Calculated properties

| crystal | space group | method | result |
|---|---|---|---|
| ZnMn₆GeC₂ | No. 123 | DFT (LDA) | unit cell volume (10 atoms) 103.0 Å³ |
| BaRaBr₄ | No. 123 | r2SCAN+rVV10 | unit cell volume 233.1 Å³; number of atoms in the cell 6; volume per atom 38.85 Å³ |